Simulation summary

Within GGA-PBE, Ta2HfSi6 (C222) is found to have a cell volume V of 272.2 Å³ and a number of formula units Z of 2.

MgIrGa (Pnma) was studied in r²SCAN, where its unit-cell volume (Z = 4) equals 196.4 Å³.

Within GGA-PBEsol, ordered In0.25Ga0.5Al0.25As (I-4) is found to have a volume of the unit cell of 384.2 Å³, a number of atoms in the cell of 16 and a volume per atom of 24.01 Å³.

Within GGA-PBEsol, cubic SrGeO3 is found to have a unit cell volume (Z = 1) of 55.03 Å³.

D022 Pd3Nb was studied in GGA-PBE, where its cell volume V (Z = 2) equals 125.3 Å³.

Within rigid-ion Morse (force field), MgSn2O5 (Cmcm) is found to have a cell volume V (Z = 4) of 415.6 Å³ and a volume per atom of 12.99 Å³.

Within r²SCAN, Li2CsAs (R-3m) is found to have a conventional cell volume (hexagonal axes, Z = 3) of 327.0 Å³.

Within r²SCAN, IrLaO4 (P21/c) is found to have a unit cell volume (24 atoms) of 319.2 Å³.

Within r²SCAN+rVV10, Ba3SrTe2Se2 (Pm) is found to have a conventional cell volume of 304.2 Å³ and a number of atoms in the cell of 8.

AlAuZr (P63mc) was studied in PET-OMat-S (machine-learned potential), where its volume of the conventional unit cell equals 113.6 Å³ and its number of formula units Z equals 2.

Within r²SCAN, La2B (R-3m) is found to have a cell volume V (hexagonal axes) of 277.6 Å³ and a number of atoms in the cell of 9.

Within BEEF-vdW, VTiTaN3 (P-6) is found to have a unit-cell volume (Z = 1) of 63.61 Å³ and a volume per atom of 10.60 Å³.